Calculated properties

YScB₄ (Immm, #71) by r2SCAN => E_hull 42 meV per atom, atomization energy per atom 6.21 eV per atom, electronic DOS g(E_F) 0.29 per eV per atom, band value of the electronic specific heat coefficient 4.14 mJ/(mol K²), ρ 4.40 g/cm^3
MgPd5 (Cmmm) by r2SCAN => E_hull 0.0 meV per atom, atomization energy per atom 4.04 eV per atom, electronic DOS g(E_F) 1.01 per eV per atom, band value of the electronic specific heat coefficient 14.22 mJ/(mol K²), ρ 10.23 g/cm^3